Simulation summary

compound	symmetry	case	functional	binding energy for single-H insertion [eV]	change in cell volume induced by one extra hydrogen atom [Å^3]	change in total magnetic moment of the cell on adding one H atom [μB]	drop in the cell's total magnetization with one H atom added [μB]
FeRh (iron rhodium)	#129	interstitial H atom (H_i)	DFT-r2SCAN	-0.18	3.1	-0.22	0.22